Computed values

D023 hafnium trialuminide by optB86b-vdW -> unit-cell volume (Z = 4) 272.0 Å³, volume per atom 17.00 Å³
Li5IrO4 (space group C2/m) by r²SCAN -> volume of the conventional unit cell (Z = 2) 199.2 Å³, volume per atom 9.960 Å³
Li2Ti3O6 (space group P-1) by r²SCAN -> volume of the unit cell 106.3 Å³, number of atoms in the cell 11
Ag2CdI4 (space group I-4) by r²SCAN -> cell volume V 534.5 Å³, number of formula units Z 2
Co2HTeO6 (space group P1) by r²SCAN+U -> unit cell volume 106.8 Å³, number of atoms in the cell 10
La4ZnIn (space group P4/mmm) by PET-MAD-S 1.6 (machine-learned potential) -> volume of the conventional unit cell 187.5 Å³, number of atoms in the cell 6, volume per atom 31.24 Å³
eta2-AlCu by PET-OMAD-S (machine-learned potential) -> unit cell volume (Z = 10) 272.0 Å³
LaCu2P2 (space group P-3m1) by SCAN+rVV10 -> cell volume V 90.45 Å³, number of atoms in the cell 5
Pt2Al3 (space group P-3m1) by MEAM (force field) -> cell volume V (5 atoms) 81.16 Å³, volume per atom 16.23 Å³
MnPd2Al (space group I4/mmm) by GGA-PBEsol (remark: not the ground state) -> unit cell volume 113.2 Å³, number of atoms in the cell 8
CsNbWO6 (space group Ima2) by r²SCAN -> unit cell volume (Z = 4) 565.6 Å³
CH7N3O3 (space group P2_1/c) by HSE06+D3 -> unit cell volume 464.7 Å³, number of formula units Z 4, volume per atom 8.298 Å³
SnCN2 (space group P6_3/mmc) by r²SCAN -> conventional cell volume (8 atoms) 131.4 Å³
RuSbAs (space group P2_1/c) by r²SCAN -> unit cell volume (12 atoms) 229.3 Å³
Cs2PdH2 (space group I4/mmm) by optB86b-vdW -> conventional cell volume 259.0 Å³, number of formula units Z 2, volume per atom 25.90 Å³
In2Sc3N5 (space group Immm) by GGA-PBEsol -> volume of the conventional unit cell 235.2 Å³, number of formula units Z 2
CsTlBr4 (space group P212121) by r²SCAN+rVV10 -> cell volume 882.0 Å³, number of atoms in the cell 24
NaBiMgIrO6 (space group R3) by r²SCAN -> conventional cell volume (hexagonal axes) 358.2 Å³, number of formula units Z 3
Cd2ZnHgSe4 (space group Pc) by PET-MAD-S 1.6 (machine-learned potential) -> volume of the conventional unit cell 438.2 Å³, number of formula units Z 2
potassium sodium niobate (KNaNb2O6) (space group Pm) by GGA-PBEsol -> unit-cell volume 126.0 Å³, number of atoms in the cell 10
In3Ge2 (space group P-3m1) by r²SCAN -> volume of the unit cell (Z = 2) 268.8 Å³, volume per atom 26.88 Å³
ordered Sn0.5Ge0.5Se (space group Pmn2_1) by rev-vdW-DF2 -> unit cell volume 202.7 Å³, number of atoms in the cell 8
MgGeO2 (space group Cmc2_1) by SevenNet-l3i5 (machine-learned potential) -> unit cell volume (16 atoms) 198.9 Å³
hexagonal close-packed palladium by GGA-PBEsol -> volume of the conventional unit cell 29.20 Å³, number of atoms in the cell 2
Ti6PdSb (space group Pm-3) by r²SCAN -> volume of the unit cell (8 atoms) 134.2 Å³
SrPbCl2F2 (space group P4mm) by HSE -> volume of the unit cell 122.1 Å³, number of atoms in the cell 6
Eu2HgIn (space group Fm-3m) by PET-OMat-S (machine-learned potential) -> volume of the conventional unit cell 489.7 Å³, number of atoms in the cell 16
CsKScInO4 (space group P-1) by GGA-PBEsol -> unit cell volume (16 atoms) 244.5 Å³
Fe2Ru2Pt4Ni5 (space group Cm) by GGA-PBEsol -> unit cell volume (26 atoms) 327.8 Å³, volume per atom 12.61 Å³
rock-salt SrS (space group Fm-3m) by GGA-PBEsol -> unit cell volume (Z = 4) 212.6 Å³
Li5PTe (space group P4/mmm) by vdW-DF3-opt2 -> cell volume V 118.5 Å³, number of atoms in the cell 7
Cs2AcBiTe4 (space group P2/m) by r²SCAN -> cell volume V (8 atoms) 354.2 Å³